trigonal InSiS$_{3}$ [P$\bar{3}$1m]
functional: the Bethe-Salpeter equation for an X-ray absorption spectrum (on r2SCAN's bands)
cross-section at the first peak of the S K edge by the Bethe-Salpeter equation: 0.26 Mb